DFT results

MgTi2N3 (C2/m) by r2SCAN -> bulk modulus 247 GPa
Ca2MgMoO6 (C2/m, no. 12) by PET-OMat-S (machine-learned potential) -> bulk modulus 131 GPa
Mn4ZnInC2 (P-6m2, no. 187) by r2SCAN -> bulk modulus 140 GPa
Ca2Fe2N3 (C2/m, no. 12) by r2SCAN -> bulk modulus 114 GPa
Mg4STe3 (R3m, no. 160) by PBEsol -> bulk modulus 40 GPa
SnTa2O6 (Cm, no. 8) by r2SCAN -> bulk modulus 76 GPa
SnNb3S6 (P6_322, no. 182) by r2SCAN -> bulk modulus 64 GPa
Ba3SrSb2O9 (P-1, no. 2) by r2SCAN -> bulk modulus 94 GPa